{"compound": "GaFeMnCr", "space_group": "No. 216", "method": "r2SCAN meta-GGA", "energy above the ground-state hull [meV atom⁻¹]": 98, "cohesion energy [eV/atom]": 3.59, "DOS at E_F [per eV per atom]": 0.62, "unrenormalized Sommerfeld coefficient γ_0 [mJ/(mol K²)]": 5.88, "density [g/cm3]": 7.54}
{"compound": "RhNiCaP₂", "space_group": "No. 139", "method": "r2SCAN meta-GGA", "energy above the ground-state hull [meV atom⁻¹]": 49, "cohesion energy [eV/atom]": 4.75, "DOS at E_F [per eV per atom]": 0.25, "unrenormalized Sommerfeld coefficient γ_0 [mJ/(mol K²)]": 2.95, "density [g/cm3]": 5.82}
{"compound": "Ir₃MnLa₂Ge₄", "space_group": "No. 115", "method": "r2SCAN meta-GGA", "energy above the ground-state hull [meV atom⁻¹]": 30, "cohesion energy [eV/atom]": 5.59, "DOS at E_F [per eV per atom]": 0.56, "unrenormalized Sommerfeld coefficient γ_0 [mJ/(mol K²)]": 13.1, "density [g/cm3]": 10.49, "energy of formation including the spin-orbit interaction [eV/atom]": -0.787}
{"compound": "W₄Nb₂Si₅", "space_group": "No. 72", "method": "r2SCAN meta-GGA", "energy above the ground-state hull [meV atom⁻¹]": 56, "cohesion energy [eV/atom]": 6.51, "DOS at E_F [per eV per atom]": 0.56, "unrenormalized Sommerfeld coefficient γ_0 [mJ/(mol K²)]": 14.6, "density [g/cm3]": 10.95, "energy of formation including the spin-orbit interaction [eV/atom]": -0.308}
{"compound": "MgBa₆Si₂", "space_group": "No. 71", "method": "r2SCAN meta-GGA", "energy above the ground-state hull [meV atom⁻¹]": 52, "cohesion energy [eV/atom]": 2.85, "DOS at E_F [per eV per atom]": 0.34, "unrenormalized Sommerfeld coefficient γ_0 [mJ/(mol K²)]": 7.29, "density [g/cm3]": 3.73}
{"compound": "Zn₂Ag₂La₃Si₄", "space_group": "No. 71", "method": "r2SCAN meta-GGA", "energy above the ground-state hull [meV atom⁻¹]": 46, "cohesion energy [eV/atom]": 4.15, "DOS at E_F [per eV per atom]": 0.41, "unrenormalized Sommerfeld coefficient γ_0 [mJ/(mol K²)]": 10.7, "density [g/cm3]": 6.20}
{"compound": "NbSiSe", "space_group": "P4/nmm", "method": "r²SCAN+rVV10", "energy above the ground-state hull [meV atom⁻¹]": 29, "cohesion energy [eV/atom]": 5.53, "DOS at E_F [per eV per atom]": 0.38, "unrenormalized Sommerfeld coefficient γ_0 [mJ/(mol K²)]": 2.70, "density [g/cm3]": 6.00}
{"compound": "Al₅Pd₂Sr", "space_group": "No. 71", "method": "r2SCAN meta-GGA", "energy above the ground-state hull [meV atom⁻¹]": 0.0, "cohesion energy [eV/atom]": 4.15, "DOS at E_F [per eV per atom]": 0.29, "unrenormalized Sommerfeld coefficient γ_0 [mJ/(mol K²)]": 5.52, "density [g/cm3]": 4.78}